At the HSE06 level, CeSe2S in P21/m, monoclinic shows a calculated monolayer bandgap Eg of 1.49 eV.

According to HSE06, Bi2Sn3Te6 in R-3m has a calculated monolayer bandgap Eg of 0.67 eV.

At the HSE06 level, RbNbOBr2Cl2 in C2, monoclinic shows a calculated monolayer bandgap Eg of 3.14 eV.

At the r2SCAN+rVV10 level, CdC12N2H10Br2 in P-1 shows a calculated monolayer bandgap Eg of 1.65 eV and a calculated minimum direct band gap of the monolayer of 1.65 eV.

At the r2SCAN+rVV10 level, the palladium oxide PdO2 in P63mc, hexagonal shows a calculated monolayer bandgap Eg of 1.78 eV and a calculated minimum direct band gap of the monolayer of 2.20 eV.

According to HSE06, Sn2OF2 in C2/m, monoclinic has a calculated monolayer bandgap Eg of 3.46 eV.

According to r2SCAN+rVV10, ZrTi2Se6 in C2/m has a calculated monolayer bandgap Eg of 0.08 eV and a calculated minimum direct band gap of the monolayer of 0.18 eV.

According to r2SCAN+rVV10, the tantalum telluride TaTe3 in Cmcm, orthorhombic has a calculated monolayer bandgap Eg of 0.00 eV.

According to HSE06, the bismuth tin selenide Bi2Sn3Se6 in R-3m, rhombohedral has a calculated monolayer bandgap Eg of 0.47 eV.

At the HSE06 level, the magnesium selenide MgSe in R-3m, rhombohedral shows a calculated monolayer bandgap Eg of 4.18 eV.

According to r2SCAN+rVV10, the tantalum sulfide TaS2 in R3m, rhombohedral (layer: kind 2 of 2) has a calculated monolayer bandgap Eg of 0.00 eV.

According to HSE06, Sr3Sb2Te2S4 in R-3m, rhombohedral has a calculated monolayer bandgap Eg of 1.70 eV.